Fe₂HPO₃F₂ (Pnma) | r2SCAN+U and HSE06 | static dielectric constant: 6.9
cesium palladium chloride (CsPdCl₃) (Ibam) | r2SCAN and r2SCAN+rVV10 | static dielectric constant: 5.5
AuTeI (P2₁/c) | r2SCAN and r2SCAN+rVV10 | static dielectric constant: 15.3
MgNiF6 (R-3) | r2SCAN+U | static dielectric constant: 5.3
Sr2ZnN2 (I4/mmm) | r²SCAN | static dielectric constant: 15.4
gallium aluminum nitride (GaAl₃N₄) (R3m), in the InAl₃N₄ lattice | r²SCAN | static dielectric constant: 9.4
B₄AsP₃ (P-43m) | GGA-PBEsol (remark: doubtful) | static dielectric constant: 9.7
nickel palladium oxide (Ni₆PdO₈) (Fm-3m) | r2SCAN+U and HSE06 | static dielectric constant: 10.6